Calculated properties

When MnCo5Pt2 [I4/mmm, #139] is calculated with r2SCAN+rVV10 (remark: another spin order may be lower), the net magnetic moment is 14.14 μB/formula unit.

We ran r2SCAN+rVV10 on Cs2KSiF7 [P4/mbm] and found that its net magnetic moment is 0.00 μB/formula unit.

We ran DFT-r2SCAN on Mg2OsN4 [I-42d, #122] and found that its net magnetic moment is 0.00 μB/formula unit.

We ran DFT-PBE on MgNb3Ni2B4 [Pmmm, #47] and found that its net magnetic moment is 0.00 μB/formula unit.

We ran optB86b-vdW on 1T''-niobium ditelluride and found that its net magnetic moment is 0.00 μB/formula unit.

We ran DFT (LDA) on manganese selenide [P-3m1, #164] (remark: not the ground state) and found that its net magnetic moment is 2.24 μB/formula unit.

When Tl2PbZrS4 [C2/c] is calculated with r2SCAN+rVV10, the net magnetic moment is 0.00 μB/formula unit.

When Li2TaOsO6 [R3, #146] is calculated with DFT-r2SCAN (remark: other calculations of this phase find no net moment), the net magnetic moment is 3.0 μB/formula unit.